rev-vdW-DF2 run on rocksalt lead(II) sulfide finished: cell volume = 211.8 Å³, number of atoms in the cell = 8
HSE06 run on tetragonal Sc2WO6 (P42/mnm) finished: cell volume = 210.1 Å³, number of atoms in the cell = 18
MACE-MPA-0 (machine-learned potential) run on rhombohedral AuScS2 (R-3m) finished: cell volume (hexagonal axes, Z = 3) = 276.2 Å³
r2SCAN run on hexagonal KCo2In9 (P6/mmm) finished: cell volume (12 atoms) = 280.7 Å³
vdW-DF-cx run on rhombohedral Sb4Te2S (R-3m) finished: cell volume (hexagonal axes) = 615.6 Å³, number of formula units Z = 3
SOGGA run on rhombohedral magnesium germanium nitride (MgGeN2) (R-3m) finished: cell volume (hexagonal axes, 12 atoms) = 163.1 Å³
r2SCAN run on orthorhombic RbCaI3 (Pnma) finished: cell volume (Z = 4) = 851.6 Å³
SCAN run on tetragonal TiAg (P4/mmm) finished: cell volume = 33.23 Å³, number of atoms in the cell = 2
PET-OMAD-S (machine-learned potential) run on monoclinic ordered Mg0.5Cd0.5Se0.75S0.25 (Cm) finished: cell volume (16 atoms) = 419.9 Å³
r2SCAN run on trigonal K2PtC2 (P-3m1) finished: cell volume (Z = 1) = 118.8 Å³
HSE06 run on MgZnO2 (P3m1) finished: cell volume (4 atoms) = 47.48 Å³, volume per atom = 11.87 Å³
r2SCAN+rVV10 run on orthorhombic Tl2PtBrCl3 (Amm2) finished: cell volume = 424.6 Å³, number of formula units Z = 2, volume per atom = 30.33 Å³
r2SCAN run on rhombohedral Fe3Co2Al3 (R3m) finished: cell volume (hexagonal axes) = 277.2 Å³, number of formula units Z = 3
BEEF-vdW run on tetragonal Ag2ZnGeTe4 (I-42m) finished: cell volume = 520.2 Å³, number of atoms in the cell = 16
r2SCAN+rVV10 run on triclinic C13H16BF2NO3 (P1) finished: cell volume = 659.5 Å³, number of atoms in the cell = 72
LDA run on tetragonal Mg2Sc2Cu (I4/mmm) finished: cell volume = 191.8 Å³, number of formula units Z = 2